Calculated properties

CdMoF6 (R-3) by DFT (r2SCAN) (remark: doubtful: two programs disagree under PBEsol) -> unit cell volume (hexagonal axes, 24 atoms) 353.7 Å³